Computed values

ThH2S (Pmmn) was studied in DFT (r2SCAN), where its cell volume per atom equals 14.3 A^3/atom.
Within DFT (r2SCAN), InIr2RhMg2Y3 (Amm2, orthorhombic) is found to have a cell volume per atom of 20.7 A^3/atom.